1. gallogermanate iodide sodalite (Ga₃Na₄Ge₃O₁₂I), T/K = 600: r²SCAN third- to second-order force ratio F_3/F_2 in percent at classical thermal displacements 24, 100 × τ_4ph⁻¹/τ_total⁻¹ for heat-carrying modes 26, tunnelling contribution as a percentage of thermal conductivity 39
2. ZrBi₂O₆ (P312): r²SCAN total magnetic moment per atom 0.00 μB per atom
3. PtY₂CaO₆ (P2₁/c): r2SCAN shifted to the HSE06 gap n(0) 2.10, high-frequency dielectric constant 4.40, index of refraction at 589 nm 2.15, long-wavelength Δn 0.051, birefringence value (Δn) at λ = 589 nm 0.053, Abbe value 31
4. SnCa₃Se₄ (R3̄m): optB86b-vdW total magnetic moment per atom 0.00 μB per atom
5. GaEr (Cmcm): r2SCAN+rVV10 transport spin polarization (negative if minority spins dominate) 36 %, RMS Fermi velocity v_F,rms 4.38 10⁵ m/s, minimum plasma frequency over all directions 2.83 eV, bulk resistivity times mean free path, ρ_0λ 19.3 10⁻¹⁶ Ω m², best-axis resistivity scaling figure of merit ρ_0 × λ 14.6 10⁻¹⁶ Ω m², resistivity × electron MFP, worst axis 27.4 10⁻¹⁶ Ω m²
6. Mo₄Lu₂O₁₅ (P2₁/c): r²SCAN shortest Mo–O distance 1.74 Å, shortest Lu–O distance 2.21 Å
7. ReDy₃O₇ (C222₁), T/K = 600: r²SCAN a-axis phonon thermal conductivity κ_ph 1.5 W/m·K, κ_L,b 1.7 W/m·K, phonon thermal conductivity parallel to c 2.3 W/m·K
8. Pt₂Nb₅Ta₄ (C2/m): r²SCAN absorption cross section per unit volume of a small sphere in water from 400 to 700 nm 13 μm²/μm³, absorption cross section per unit volume of a small sphere in water from 700 to 1350 nm 3.1 μm²/μm³
9. CeRu2Ge2 (I4/mmm), neutral Ge-on-Ru antisite, 25-atom cell: GGA-PBEsol mean outward relaxation of the nearest neighbours around the defect 0.125 Å, maximum atomic displacement in the host lattice 0.126 Å
10. AlZnB (P3̄m1): r²SCAN volume per atom 12.0 Å³/atom
11. CaIrGaAl (C2/m): r²SCAN worst-axis ρ_0λ 40.6 ×10⁻¹⁶ Ω m²
12. ThBaBr₆ (Pmma), native bromine interstitial, in the growth environment that most promotes this defect: r2SCAN+rVV10 with HSE06 band edges formation energy (charge +1, Fermi level at VBM) 1.22 eV, formation energy (charge 0, Fermi level at VBM) 2.57 eV, formation energy (charge -1, Fermi level at VBM) 3.93 eV
13. La2AuO4 (I4/mmm): r²SCAN (remark: has imaginary modes; without LO-TO splitting) highest Γ-point phonon frequency 585 cm⁻¹
14. PrYCu2O4 (P-3m1): r²SCAN enthalpy of formation -2.47 eV/atom
15. PtFr₂H₄ (I4/mmm): r2SCAN+rVV10 E_above_hull 6 meV atom⁻¹, D_calc 6.24 g/cm3, formation energy E_f calculated with spin–orbit coupling (SOC) -0.427 eV/atom
16. Y3ScO6 (Ia-3), Mg on Sc's site: r2SCAN with HSE06 band edges unpaired-spin count for q = +1 0.00, unpaired-spin count for q = 0 1, unpaired-spin count for q = -1 0.00
17. IrRb₂CsO₄ (I4̄m2): GGA-PBEsol total magnetic moment per atom 0.25 μB per atom
18. PtBaGe (P2₁3): HSE06 + spin-orbit coupling intrinsic Seebeck coefficient at 300 K with DOS scattering -5 uV/K, intrinsic Seebeck coefficient at 600 K with DOS scattering -11 uV/K, intrinsic Seebeck coefficient at 900 K with DOS scattering -16 uV/K
19. V3Al2N (P4132): r²SCAN average volume of vanadium atoms by Bader partitioning 11.2 Å³, average volume of aluminum atoms by Bader partitioning 11.6 Å³, average volume of nitrogen atoms by Bader partitioning 10.0 Å³
20. Sc₃Se₄ (Cmmm): r²SCAN unscreened plasma energy of the conduction electrons 3.40 eV, smallest principal Drude plasma energy ħω_p 3.12 eV, lowest plasmon energy 1.19 eV, transparency bandwidth above the plasmon resonance 0.02 eV, solar absorptance at zero transmittance 69 %, fraction of daylight transmitted by a 10-nm-thick film 66 %
21. Sr2BiInO6 (Pn-3): r²SCAN EFG V_zz (Bi) -0.76 ×10²¹ V/m², asymmetry parameter of the electric field gradient at Bi 0.00, absolute value of the nuclear quadrupole coupling constant of bismuth 7.77 MHz, max. NQR freq. (Bi) 1.29 MHz, EFG V_zz (In) -0.49 ×10²¹ V/m², asymmetry parameter of the electric field gradient at In 0.00
22. ordered Ta₀.₅Nb₀.₅N (P6̄), at the lattice parameters of TaWN₂: MS0 electronic density of states near the Fermi level (within about 0.4 eV) 0.148 states/eV per atom
23. GeSb₃ (R3̄m): HSE lowest optical phonon frequency at Γ (imaginary shown as negative) 46.09 cm⁻¹
24. ordered Zr₀.₇₅Ti₀.₂₅N (C2/m): r²SCAN enthalpy of formation -1.90 eV/atom
25. orthorhombic antiperovskite Sr₃SiO(100)/orthorhombic SrV₂O₆(001) interface: r2SCAN+rVV10 interfacial work of separation 1.06 J/m^2, shortest interatomic distance across the interface 2.39 Å
26. Sn₂NiTe₂F₂ (P4̄m2): r²SCAN DOS at E_F 0.47 per eV per atom
27. RhNbTa₂ (Ama2): r²SCAN average Bader charge of Ta 0.58 e, average Bader charge of Nb 0.66 e, average Bader charge of Rh -1.82 e
28. GaCuMg₄ (C2/c): r²SCAN spectral width of the indefinite-permittivity range 0.00 eV, average interband dielectric loss factor ε″ over the 800–2500 nm band 64
29. Ga4V2O9 (P-3c1): HSE enthalpy of formation -2.19 eV/atom
30. LiSrAl3N4 (P-1), electrons: HSE06 + spin-orbit coupling thermopower S with 1e+18 carriers/cm³ at 600 K -519 uV/K, thermopower S with 1e+19 carriers/cm³ at 600 K -324 uV/K, thermopower S with 1e+20 carriers/cm³ at 600 K -164 uV/K, thermopower S with 1e+21 carriers/cm³ at 600 K -81 uV/K
31. ordered In₀.₂₅Al₀.₇₅Te (P6₃mc), substitutional silicon impurity at the aluminum site (site 2 of 3), 1 of 18 replaced: PBE0-1/3 (remark: doubtful) calculated largest eigenvalue gap in the neighborhood of the Fermi level 0.893 eV, net spin magnetisation per cell 0.500 Bohr magnetons, max. atomic spin moment m_s 0.049 Bohr magnetons
32. Ir₂EuP₂ (P3₂21): r²SCAN phonon cut-off frequency ν_max 522 cm⁻¹, phonon band center 215 cm⁻¹, Debye temp. (from avg. phonon frequency) 413 K, maximum phonon gap width Δω_max 98 cm⁻¹, vibrational energy at 0 K 40.1 meV atom⁻¹, c_V(298 K) 0.186 J/(g K)